Calculated properties

Ti4CuAu3 (P4mm) / r2SCAN / reflectance (450 nm): 45 % / reflectance (550 nm): 60 % / reflectance (633 nm): 58 % / reflectance (650 nm): 57 %
orthorhombic La2Pd3Zn5 (Ibam) / r2SCAN / reflectance (450 nm): 52 % / reflectance (550 nm): 62 % / reflectance (633 nm): 65 % / reflectance (650 nm): 66 %
tetragonal PtZnGa (P42/mmc) / r2SCAN / reflectance (450 nm): 63 % / reflectance (550 nm): 78 % / reflectance (633 nm): 80 % / reflectance (650 nm): 80 %
orthorhombic CoGaGe2 (Cmcm) / r2SCAN / reflectance (450 nm): 56 % / reflectance (550 nm): 55 % / reflectance (633 nm): 55 % / reflectance (650 nm): 55 %
monoclinic La3RhGa (C2/m) / r2SCAN / reflectance (450 nm): 51 % / reflectance (550 nm): 57 % / reflectance (633 nm): 57 % / reflectance (650 nm): 57 %
La4InAl3 (R-3m) / r2SCAN / reflectance (450 nm): 67 % / reflectance (550 nm): 59 % / reflectance (633 nm): 58 % / reflectance (650 nm): 60 %
tetragonal Cu3Ag (P4/mmm) / r2SCAN / reflectance (450 nm): 59 % / reflectance (550 nm): 67 % / reflectance (633 nm): 78 % / reflectance (650 nm): 81 %
monoclinic Ti4RuS8 (C2/m) / r2SCAN / reflectance (450 nm): 37 % / reflectance (550 nm): 39 % / reflectance (633 nm): 34 % / reflectance (650 nm): 34 %
Hf3Fe2Zn3 (P-62m) / r2SCAN / reflectance (450 nm): 54 % / reflectance (550 nm): 54 % / reflectance (633 nm): 59 % / reflectance (650 nm): 60 %
tetragonal DyCuSb2 (P4/nmm) / r2SCAN / reflectance (450 nm): 47 % / reflectance (550 nm): 48 % / reflectance (633 nm): 49 % / reflectance (650 nm): 49 %
hexagonal Zr4ZnC2S (P-6m2) / r2SCAN / reflectance (450 nm): 42 % / reflectance (550 nm): 38 % / reflectance (633 nm): 44 % / reflectance (650 nm): 45 %
orthorhombic ScCuGa2 (Pnma) / r2SCAN / reflectance (450 nm): 58 % / reflectance (550 nm): 59 % / reflectance (633 nm): 58 % / reflectance (650 nm): 58 %
trigonal AuSb4Te7 (P-3m1) / r2SCAN+rVV10 / reflectance (450 nm): 73 % / reflectance (550 nm): 67 % / reflectance (633 nm): 66 % / reflectance (650 nm): 66 %
hexagonal Hf6AlP2 (P-62m) / r2SCAN / reflectance (450 nm): 47 % / reflectance (550 nm): 60 % / reflectance (633 nm): 61 % / reflectance (650 nm): 62 %
hexagonal Nb4InB2P (P-6m2) / r2SCAN / reflectance (450 nm): 50 % / reflectance (550 nm): 49 % / reflectance (633 nm): 48 % / reflectance (650 nm): 49 %
Sc3PdPt2 (P-3m1) / r2SCAN / reflectance (450 nm): 18 % / reflectance (550 nm): 52 % / reflectance (633 nm): 59 % / reflectance (650 nm): 62 %